[MEAM (force field)] CuZr [Cm]: volume of the unit cell (Z = 8) = 277.0 Å³, volume per atom = 17.31 Å³
[BLYP+D3] K2Au2I3Cl3 [Fmm2, orthorhombic]: volume of the unit cell = 1488 Å³, number of formula units Z = 4
[r2SCAN] reidite-type HfSiO4: volume of the unit cell (Z = 4) = 232.1 Å³, volume per atom = 9.670 Å³
[PBEsol] CsKMgCdSb2 [Pmm2]: volume of the unit cell (6 atoms) = 200.9 Å³
[r2SCAN] TaNiGa [I4mm, tetragonal]: volume of the unit cell = 83.66 Å³, number of atoms in the cell = 6
[HISS] MgAgNiAl [F-43m, cubic]: volume of the unit cell (16 atoms) = 236.0 Å³
[mBEEF] Ir2NiSi6 [P-3m1, trigonal]: volume of the unit cell (Z = 1) = 129.0 Å³
[MEAM (force field)] Mn2Fe3Co3 [Pmm2, orthorhombic]: volume of the unit cell = 93.20 Å³, number of formula units Z = 1
[MACE-MPA-0 (machine-learned potential)] SrSn2Te3 [C2/m, monoclinic]: volume of the unit cell (12 atoms) = 419.1 Å³
[r2SCAN] In2Ga5P7 [R3m]: volume of the unit cell (hexagonal axes) = 914.9 Å³, number of formula units Z = 3
[r2SCAN] Sr3Ru4Sn4 [I-43m]: volume of the unit cell (Z = 2) = 534.8 Å³
[r2SCAN] CsLiTeCl6 [P312, trigonal]: volume of the unit cell (Z = 1) = 298.0 Å³, volume per atom = 33.11 Å³